Task: estimate the r2SCAN result for In₃Nb₂Hf₃ (space group Immm, orthorhombic).
Answer: Fermi-level DOS including spin-orbit effects 0.71 per eV per atom

Task: estimate the r2SCAN result for IrLaAsF (space group P4/nmm, tetragonal).
Answer: Fermi-level DOS including spin-orbit effects 0.14 per eV per atom

Q: What does r2SCAN give for CuPdZrHf (space group Amm2, orthorhombic)?
A: The Fermi-level DOS including spin-orbit effects is 0.71 per eV per atom.

Task: estimate the r2SCAN result for Au₂AgRhMg₄ (space group R3̄m, rhombohedral).
Answer: Fermi-level DOS including spin-orbit effects 0.34 per eV per atom